Calculated properties

Compound; Space group; System; Functional; Result
Mo4C3; Cmmm, orthorhombic; -; PET-MAD-S 1.6 (machine-learned potential); "shear modulus (VRH average) 150.2 GPa; Young's modulus (Voigt–Reuss–Hill average) 386.9 GPa; ν_VRH 0.288; polycrystalline P-wave velocity 7.494 km s⁻¹; polycrystalline transverse sound velocity 4.090 km s⁻¹; ΘD (elastic) 609.0 K"
Na2AgPdBr6; P1, triclinic; -; HSE; "magnitude of the largest Pd magnetic moment within atomic spheres 0.60 μ_B; magnitude of the largest Br magnetic moment within atomic spheres 0.10 μ_B"
Sr2FeHfO6; P4/mmm, tetragonal; -; r²SCAN+U; "principal EFG component Vzz at the Sr site -0.03 ×10²¹ V/m²; principal EFG component Vzz at the Fe site -7.36 ×10²¹ V/m²; η of the EFG at Fe 0.00; principal EFG component Vzz at the Hf site 28.6 ×10²¹ V/m²; η of the EFG at Hf 0.00; Hf quadrupolar coupling constant CQ (absolute value) 2329 MHz"
Zr3IrAl3; Cmcm; -; r²SCAN; "Drude plasma energy ħΩ_p 3.87 eV; vF,rms 4.35 ×10⁵ m/s; bulk resistivity × electron mean free path 15.6 ×10⁻¹⁶ Ω m²; lowest free-carrier plasma energy 2.42 eV; maximum plasma frequency 5.63 eV; product of bulk resistivity and mean free path (ρ0λ) along the optimal axis 7.71 ×10⁻¹⁶ Ω m²"
CsKTeSe; P3m1, trigonal; uniaxial [11-20] strain of +1.2%; r²SCAN; CBM effective mass 0.37 m₀
BaMn2As2; I4/mmm; -; r²SCAN; "shear modulus of elasticity 29.7 GPa; tensile modulus 74.3 GPa; Poisson's coefficient ν 0.25; density 5.64 g/cm³; bulk modulus −V(∂P/∂V) 49.8 GPa; universal anisotropy index A^U 0.39"
ZnNiGeO4; Imma, orthorhombic; -; r²SCAN+U; average volume per atom 10.2 A^3/atom
Ga5BP6; Pmm2; -; r²SCAN+D3(BJ)-ATM; formation energy -0.43 eV per atom